DFT results

1. triclinic ordered Sn0.25Ge0.5625Si0.1875 [P1], neutral Si monovacancy (next to 3 Ge and 1 Sn), 32-atom cell, from the pure elements: MACE-MPA-0 (machine-learned potential) defect formation energy 0.9 eV
2. Au3In5Sn [P3m1], neutral Au-on-In antisite (site 1 of 5), 36-atom cell, from the pure elements: GGA-PBEsol defect formation energy 0.4 eV
3. orthorhombic Ru2Si [Pnma], neutral Ru monovacancy, site 4c at 0.17 0.25 0.57, Ru-rich: r²SCAN defect formation energy 1.6 eV
4. cubic Ag4PdSr [F-43m], neutral Sr monovacancy, 24-atom cell, from the pure elements: SOGGA (remark: doubtful: it includes the strain energy of another functional's geometry) defect formation energy 3.6 eV